Compound & Symmetry & Theory & Remark & Result \\
\hline
orthorhombic InZn$_{2}$Pt & Cmcm & r2SCAN & - & net magnetic moment per f.u. 0.00 Bohr magnetons \\
orthorhombic Co$_{5}$Ru$_{3}$ & Pmm2 & WC & another spin order may be lower & net magnetic moment 5.81 μB per formula unit \\
FeNbSb half-Heusler & - & HSEsol & - & total magnetic moment per formula unit 0.00 μB \\
triclinic VOF$_{2}$ & P1 & r²SCAN+U & - & magnetic moment 0.33 μB/formula unit \\